Formula  Symmetry  System  Functional  Remark  Result
lithium amide  P21212  -  vdW-DF3-opt2  -  magnetic moment 0.00 μB per atom
cesium iodate  R3m  mobile electrons  HSE06 + spin-orbit coupling  -  Seebeck coefficient at 900 K (doping 1e+18 per cm³) -590 μV/K; Seebeck coefficient at 900 K (doping 1e+19 per cm³) -393 μV/K; Seebeck coefficient at 900 K (doping 1e+20 per cm³) -207 μV/K; Seebeck coefficient at 900 K (doping 1e+21 per cm³) -92 μV/K
cubic scandium fluoride (110)/orthorhombic indium(I) iodide (001) heterostructure  -  -  r2SCAN+rVV10 with HSE06 band edges  -  valence offset (film less substrate) -6.26 eV; conduction offset (film less substrate) 1.11 eV
YAl2N3  Cmc21  -  r2SCAN shifted to the HSE06 gap  -  refractive index at long wavelengths 2.18; electronic permittivity 4.76; refractive index at 589 nm 2.25; birefringence at long wavelengths 0.040; birefringence at 589 nm 0.041; Abbe number 26
MnTiTe4  C2/m  -  r2SCAN+rVV10  -  sizes of spin moments (with spin-orbit coupling, Mn) 3.70 μB; sizes of spin moments (with spin-orbit coupling, Ti) 0.20 μB; net spin moment (with spin-orbit coupling) 3.43 μB per formula unit
Cs2KTlCl4  P2/m  -  r2SCAN+rVV10  -  computed band gap 4.20 eV
Sn3Ta2NbSe3S3  P63  -  DFT-HSE06  -  computed band gap 0.00 eV
C12H10N2Te2  P1  -  rVV10  doubtful: the cell isn't fully relaxed; without LO-TO splitting  highest zone-center phonon 3033 cm⁻¹
Ta3Cr  P4/mmm  -  DFT-r2SCAN  -  log moment slope with log volume 6.54; hydrostatic bulk modulus 201 GPa
CuS2  Pa-3  -  r2SCAN+rVV10  -  interband ε2 (0.5 eV) 18; interband ε2 (0.75 eV) 13; interband ε2 (1 eV) 8.7; interband ε2 (1.25 eV) 4.8; interband ε2 (1.5 eV) 3.5; interband ε2 (2 eV) 0.85
Y7Al8ThO24  Pm  -  DFT-r2SCAN  -  formation energy -3.57 eV per atom
Zr2TeSe  Imma  -  HSE06+D3(BJ)  -  density of states within about 0.4 eV of the Fermi level 0.431 states/eV per atom; highest zone-centre vibration of the computed cell 242.9 cm⁻¹; energy of mixing from ZrTe and ZrSe in the P4/nmm structure 45.03 meV/atom
antimony(III) sulfide  R-3m  mobile electrons  r2SCAN + spin-orbit coupling  The undoped crystal's own electrons and holes change the coefficient by 10 μV/K or more up to 10¹⁸ per cm³ at 600 K and up to 10¹⁹ at 900 K, and the second set's often at heavier doping and lower temperature too. Those values hang on the gap, and on giving electrons and holes the same relaxation time. r2SCAN usually makes a gap too narrow. HSE06 gives these bands a gap of 0.70 eV  highest power factor over relaxation time (300 K) 3.7 ×10¹⁰ W/(m K² s); highest power factor over relaxation time (600 K) 9.3 ×10¹⁰ W/(m K² s); highest power factor over relaxation time (900 K) 27 ×10¹⁰ W/(m K² s)
rock-salt tin(II) selenide  -  +2.4% uniaxial strain along [110]  DFT-HSE06  -  energy relative to the unstrained cell 2.836 meV/atom; uniaxial stress, positive in tension 1.412 GPa
lithium disilicate  Ccc2  -  DFT-r2SCAN  -  elastic constant (C44) 40.7 GPa; elastic constant (C55) 68.4 GPa; elastic constant (C66) 58.0 GPa
Ti6PdC4  Cmcm  -  DFT-r2SCAN  -  permittivity at 633 nm (ε1) 4.9; permittivity at 633 nm (ε2) 15
CaPtPd2  P4/mmm  -  MS-PBEl  -  formation energy -0.43 eV per atom
Co2AlGe2  P-3m1  +1% biaxial strain in the (0001) plane  DFT-HSE06  -  lowest optical phonon at the zone centre (negative if imaginary) 142.7 cm⁻¹
manganese mononitride  F-43m  -  DFT-r2SCAN  -  mean Bader charge (Mn) 1.43 e; mean Bader charge (N) -1.43 e
La5FeZn2  Pbam  -  DFT-r2SCAN  -  mean Bader charge (La) 0.87 e; mean Bader charge (Fe) -1.61 e; mean Bader charge (Zn) -1.37 e
V2CrFe  Fm-3m  -  DFT-r2SCAN  -  magnetic moment 0.14 μB per atom
Zr5PtGa2  I4/mcm  -  DFT-r2SCAN  -  field gradient Vzz (Ga) -4.08 ×10²¹ V/m²; field gradient's asymmetry (Ga) 0.80; quadrupole coupling size (Ga) 16.9 MHz; highest NQR line (Ga) 9.29 MHz
Sr3Fe3NbSi2O14  P321  neutral Si vacancy, Si-rich  r2SCAN+U  -  change of net moment 0.0 μB
Fe13Ir3  P4/mmm  -  DFT-r2SCAN  -  magnetic moment 2.42 μB per atom